{"formula": "HgRb2S2", "sg": "I4/mmm", "xc": "r²SCAN+rVV10", "volume of the conventional unit cell [Å³]": 368.2, "number of formula units Z": 2, "volume per atom [Å³]": 36.82}
{"formula": "ZnHg2Te3", "sg": "Cc", "xc": "r²SCAN+rVV10", "cell volume [Å³]": 775.2, "number of atoms in the cell": 24}